Compound  Space group  Case  Functional  Remark  Result
Rb$_2$Zn$_3$(P$_2$O$_7$)$_2$  P2$_1$, #4  -  r2SCAN meta-GGA  -  distance to the next valence band 0.00 eV
ordered In$_{0.75}$Al$_{0.25}$Sb  R3m, #160  -  r2SCAN meta-GGA  -  lowest optical phonon at the zone centre (negative if imaginary) 30.36 cm⁻¹
chalcopyrite zinc silicon phosphide  -  biaxial ε$_∥$ = -0.8%, (001) plane  r2SCAN meta-GGA  -  volume 18.7 Å³ per atom
CaCuGa4  Cmcm  -  r2SCAN meta-GGA  -  shear modulus 39.8 GPa; Young's modulus 100 GPa; Poisson ratio 0.26; density 5.97 g/cm³; hydrostatic bulk modulus 68.6 GPa; universal anisotropy index 0.34
La$_2$RhPdP$_2$  P-6m2, #187  -  r2SCAN meta-GGA  -  plasma frequency 3.36 eV; rms Fermi velocity 5.87 ×10⁵ m/s; resistivity times mean free path 26.0 ×10⁻¹⁶ Ω m²; lowest plasma frequency 0.82 eV; highest plasma frequency 4.07 eV; resistivity times mean free path along best axis 17.7 ×10⁻¹⁶ Ω m²
Hf$_2$NiAl$_3$  R-3m, #166  neutral vacant Ni site, simulation box of 24 atoms  vdW-DF3-opt2  -  density of states within about 0.4 eV of the Fermi level 0.840 states/eV per atom
Sc$_6$Mg$_5$In  Cmmm, #65  -  r2SCAN meta-GGA  -  net moment 0.00 μB per atom
Sc$_2$ZrRh$_3$Ge$_3$  Amm2, #38  -  r2SCAN meta-GGA  -  states at the Fermi level per eV per atom of its element (Sc 3d) 0.48; states at the Fermi level per eV per atom of its element (Zr 4d) 0.76; states at the Fermi level per eV per atom of its element (Rh 4d) 0.56; states at the Fermi level per eV per atom of its element (Ge 4s) 0.029; states at the Fermi level per eV per atom of its element (Ge 4p) 0.23
La$_4$BiAs$_2$Te  Imma, #74  -  PET-OMat-S (machine-learned potential)  -  energy of formation -1.45 eV per atom
RbZnInAs2  C2/m  -  r2SCAN+rVV10  -  volume 28.6 Å³ per atom
Ti2BTe  R-3m  on the lattice of Hf2BTe  HSE06 hybrid DFT  without LO-TO splitting  top optical phonon 462 cm⁻¹
Sc$_4$AsTe$_2$Se  P2/m, #10  -  r2SCAN meta-GGA  -  reflectance (450 nm) 26 %; reflectance (550 nm) 27 %; reflectance (633 nm) 30 %; reflectance (650 nm) 30 %
Bi6ZnO7(PO4)2  C2  Pb on Bi's site, site 4c at 0.07 1.01 0.92, in the growth that favours it most  r2SCAN with HSE06 band edges  further charges may be stable  formation energy with Fermi level at valence band top (charge -1) 2.25 eV
CuMo$_2$O$_7$  C2, #5  -  r2SCAN meta-GGA  -  largest atomic moment 0.60 μB; magnetisation 0.00 T; lead of parallel spins over the best other order -40.5 meV per magnetic atom
ZrPtGa  P-62c, #190  -  r2SCAN meta-GGA  -  plasma energy 1.9 eV; root mean square Fermi speed 0.25 ×10⁶ m/s; coupling weighted logarithmic mean phonon energy 12 meV; coupling weighted root mean square phonon energy 15 meV; lambda times mean square phonon energy 110 meV²; phonon energy below which half of lambda lies 12 meV
CsNaMg$_2$Sb$_2$  P4mm, #99  neutral vacant Na site, relative to the pure elements, supercell of 24 atoms  r2SCAN meta-GGA  -  defect formation energy 1.47 eV
CoCrS$_2$  P-4m2, #115  -  r2SCAN+rVV10  -  unscreened plasma energy of free electrons 1.87 eV; least unscreened plasma energy over polarisations 0.04 eV; lowest plasmon 20.96 eV; sunlight absorbed by an opaque piece 65 %; daylight through a 10 nm film 42 %; width of hyperbolic range 0.02 eV
BaIn$_4$Sn$_2$  Cmmm, #65  -  r2SCAN meta-GGA  -  wavelength (dip in reflectance) 440 nm; reflectance (dip in reflectance) 64 %
Cu$_2$CdGeTe$_3$Se  Cm, #8  -  HSE06 + SOC  -  undoped conductivity over relaxation time (best conducting, 300 K) 4.9e-05 ×10¹⁸ per Ω m s; undoped conductivity over relaxation time (best conducting, 600 K) 0.023 ×10¹⁸ per Ω m s; undoped conductivity over relaxation time (best conducting, 900 K) 0.24 ×10¹⁸ per Ω m s; undoped conductivity over relaxation time (second, 300 K) 3.3e-05 ×10¹⁸ per Ω m s; undoped conductivity over relaxation time (second, 600 K) 0.017 ×10¹⁸ per Ω m s; undoped conductivity over relaxation time (second, 900 K) 0.18 ×10¹⁸ per Ω m s
Sc$_2$NiCu$_3$  R-3m, #166  -  r2SCAN meta-GGA  -  shear modulus 54.3 GPa; Young's modulus 142 GPa; Poisson ratio 0.31; density 6.53 g/cm³; hydrostatic bulk modulus 127 GPa; universal anisotropy index 0.32
Mg$_3$ZnSeTe$_3$  Pm, #6  -  r2SCAN meta-GGA  -  volume 30.6 Å³ per atom
CrRu$_2$ZnGa  P4/mmm, #123  superlattice, 1/1 stacking  MACE-MPA-0 (machine-learned potential)  -  shear modulus (Hill average) 74.62 GPa; Young's modulus (Hill average) 197.1 GPa; Poisson's ratio (Hill average) 0.321; longitudinal speed of sound in a polycrystal 5.472 km/s; transverse speed of sound in a polycrystal 2.812 km/s; elastic Debye temperature 391.9 K
BaSnTe$_2$  P2$_1$/c, #14  -  r2SCAN+rVV10 shifted to the HSE06 gap  -  computed onset above band gap 0.11 eV; onset of direct absorption at 10 per μm 2.11 eV; efficiency of an ideal solar cell 0.5 μm thick by direct absorption 21.2 %
SrPbBi$_2$TiNb$_2$O$_{12}$  I4mm, #107  -  r2SCAN meta-GGA  -  electronic permittivity by r2SCAN 6.21